We ran r²SCAN+rVV10 on K2PtAs2 (space group Cmmm) and found that its total magnetic moment is 0.00 μB per formula unit.

We ran r2SCAN meta-GGA on Ca$_{3}$CeNp$_{2}$N$_{6}$ (space group C2/m, #12) and found that its net moment per formula unit is 0.00 μB.

When BaCaSi (space group F$\bar{4}$3m, #216) is calculated with r²SCAN+rVV10, the net magnetic moment per formula unit is 0.00 μB.

We ran r2SCAN meta-GGA on Mo3Au2N2 (space group P63/mmc) and found that its total spin moment is 0.00 μB/formula unit.

When Na$_{3}$SrTaO$_{5}$ (space group P$\bar{1}$, #2) is calculated with r2SCAN meta-GGA, the net magnetic moment per formula unit is 0.00 μB.

When MoSn$_{3}$S$_{8}$ (space group R$\bar{3}$m, #166) is calculated with DFT (PBE) (remark: another spin order may be lower), the total spin moment per formula unit is 1.97 μB.

When Ti$_{15}$VO$_{24}$ (space group P1, #1) is calculated with r²SCANh, the net magnetic moment is 1.00 μB per formula unit.

When Ca2CuGa3P4 (space group R3m) is calculated with r2SCAN meta-GGA, the magnetic moment is 0.00 μB per formula unit.

When Ac2PbSb4 (space group P-4m2) is calculated with r²SCAN+rVV10, the net magnetic moment per formula unit is 0.00 μB.

When AgAu$_{2}$I$_{3}$ (space group Cmc2$_{1}$, #36) is calculated with r²SCAN+rVV10, the net magnetic moment per formula unit is 0.00 μB.

We ran r²SCAN+U on Li$_{14}$Cu$_{2}$Os$_{7}$Ta$_{9}$O$_{48}$ (space group R3, #146) and found that its magnetic moment is 0.00 μB/formula unit.

When CaMnFeGe$_{2}$ (space group P4/nmm, #129) is calculated with r2SCAN meta-GGA, the magnetic moment is 0.00 μB per formula unit.

When Ni$_{4}$Cu$_{5}$ (space group I4/mmm, #139) is calculated with r²SCAN+rVV10, the net moment is 0.00 μB/formula unit.

When Cu$_{3}$CoF$_{6}$ (space group P2$_{1}$/c, #14) is calculated with PBE+U (remark: another spin order may be lower), the magnetic moment per formula unit is 2.0 μB.

When Sr$_{2}$Ag$_{3}$ (space group Cmcm, #63) is calculated with r2SCAN meta-GGA, the net moment is 0.00 μB/formula unit.

When Lu2O2IF (space group P4/nmm) is calculated with HSEsol, the net magnetic moment is 0.00 μB/formula unit.

We ran r2SCAN meta-GGA on Ca$_{3}$Y$_{2}$Te$_{3}$Se$_{2}$ (space group R3m, #160) and found that its magnetic moment is 0.00 μB/formula unit.

We ran r2SCAN meta-GGA on AuScSeS (space group P3m1, #156) and found that its total magnetic moment is 0.00 μB/formula unit.

We ran r²SCAN+D4 on orthorhombic Cr$_{7}$C$_{3}$ (remark: in its own antiferromagnetic order) and found that its magnetic moment is 0.00 μB/formula unit.

We ran HSEsol on Ag$_{15}$Cd$_{8}$SnGe$_{8}$BSe$_{31}$ (space group P1, #1) and found that its total magnetic moment per formula unit is 0.00 μB.

When Be₃AgSc₃Si₂ (space group P-62m, no. 189) is calculated with r2SCAN meta-GGA, the net moment per formula unit is 0.00 μB.

We ran r2SCAN meta-GGA on MnSi$_{2}$ (space group P4/mmm, #123) and found that its total spin moment is 0.00 μB per formula unit.

We ran r²SCAN+U on Ca2BiNiO6 (space group P21/m) and found that its total spin moment per formula unit is 1.0 μB.

When CaMg$_{2}$Ga$_{4}$ (space group I4/mmm, #139) is calculated with r2SCAN meta-GGA, the total magnetic moment is 0.00 μB/formula unit.

When K$_{2}$V$_{3}$MoF$_{12}$ (space group R$\bar{3}$m, #166) is calculated with r²SCAN+U, the net magnetic moment is 11.00 μB/formula unit.

When MnFeNi$_{2}$ (space group P4/mmm, #123) is calculated with DFT (PBE), the magnetic moment per formula unit is 7.53 μB.

When Tl$_{3}$Au$_{4}$Te$_{3}$ (space group P$\bar{1}$, #2) is calculated with DFT (PBEsol), the total magnetic moment per formula unit is 0.00 μB.

We ran LDA+U on MnNi$_{3}$F$_{8}$ (space group P2/m, #10) (remark: another spin order may be lower) and found that its net magnetic moment is 3.0 μB per formula unit.

We ran rev-vdW-DF2 on Ba$_{3}$La$_{2}$Te$_{10}$ (space group I4/mmm, #139) and found that its net magnetic moment per formula unit is 0.00 μB.

When Ba$_{4}$H$_{7}$ (space group P6$_{3}$/mmc, #194) is calculated with r2SCAN meta-GGA (remark: the magnetic order is undecided), the total spin moment is 0.98 μB per formula unit.

When MnPtSb (space group F-43m) is calculated with DFT (PBEsol), the total spin moment is 4.05 μB/formula unit.

We ran r²SCAN+U on Ca2Ni3F12 (space group P1) and found that its magnetic moment is 0.00 μB/formula unit.